vanadium cobalt nickel silicide V₄CoNi₃Si₄ (space group Pmm2) / r²SCAN / conventional cell volume 160.5 Å³ / number of atoms in the cell 12
lanthanum tungsten nitride (space group R3c) / r²SCAN / unit-cell volume (hexagonal axes, 30 atoms) 389.1 Å³
LaMn2 (space group Fd-3m) / r²SCAN+rVV10 (remark: not the ground state) / conventional cell volume (Z = 8) 501.7 Å³
Si₂GeO₆ (space group C222) / PBE / cell volume 268.1 Å³ / number of atoms in the cell 18
dipotassium peroxide (space group Cmce) / r²SCAN / unit cell volume (16 atoms) 300.5 Å³ / volume per atom 18.78 Å³
yttrium cobalt silicide YCoSi₂ (space group Cmcm) / r²SCAN / volume of the conventional unit cell (16 atoms) 257.6 Å³
InB₃N₂As₂ (space group P3m1) / r²SCAN-L / volume of the conventional unit cell (Z = 1) 100.1 Å³
LiAlSi₂O₆ (space group C2/c) / r²SCAN / cell volume V 389.6 Å³ / number of formula units Z 4
Hg2AsBr (space group Pmma) / HSE06+D3 / volume of the unit cell 479.2 Å³ / number of formula units Z 4
GeSi₇C₂ (space group R3m) / GFN1-xTB (tight binding) / unit cell volume (hexagonal axes) 537.5 Å³ / number of formula units Z 3 / volume per atom 17.92 Å³
potassium rubidium gallium telluride KRbGa₂Te₄ (space group I422) / r²SCAN / volume of the unit cell 539.9 Å³ / number of formula units Z 2
InSbSeTe2 (space group R3m) / PBE+D3(BJ) / volume of the conventional unit cell (hexagonal axes) 433.9 Å³ / number of atoms in the cell 15
cobalt nickel silicide CoNiSi₄ (space group C2/m) / MACE-MPA-0 (machine-learned potential) / unit cell volume 315.4 Å³ / number of formula units Z 4 / volume per atom 13.14 Å³
gallium aluminum antimonide Ga₄AlSb₅ (space group Imm2) / PBEsol / conventional cell volume 573.2 Å³ / number of formula units Z 2
ScBiSb2Se2Te4 (space group Pm) / r²SCAN+D3(BJ) / unit cell volume (Z = 1) 308.9 Å³
strontium palladium phosphide SrPd₂P₄ (space group I4/mmm) / r²SCAN / volume of the conventional unit cell (Z = 2) 271.4 Å³
AgIn5 (space group P4/mmm) / r²SCAN / cell volume V 146.1 Å³ / number of formula units Z 1
sodium tin carbide NaSnC₃ (space group P3̄m1) / r²SCAN+rVV10 / volume of the unit cell (10 atoms) 168.1 Å³ / volume per atom 16.81 Å³
SrMg₂CuIn intermetallic (space group I4mm) / PBEsol / unit cell volume (Z = 2) 244.5 Å³ / volume per atom 24.45 Å³
lithium magnesium chromium oxide Li₂MgCr₃O₈ (space group R3̄m) / PBE+U / conventional cell volume (hexagonal axes, 42 atoms) 436.4 Å³
Hg₄Sn₄PNAs₆ (space group P1) / r²SCAN / cell volume 420.7 Å³ / number of atoms in the cell 16
Zr₄CN₃ (space group P3̄m1) / PBEsol / unit cell volume (Z = 1) 96.25 Å³
MgNbFe₂ intermetallic (space group Fm3̄m) / r²SCAN / cell volume 243.2 Å³ / number of formula units Z 4
FeB-type hafnium monosilicide (space group Pnma) / r²SCAN+D3 / volume of the unit cell 133.5 Å³ / number of atoms in the cell 8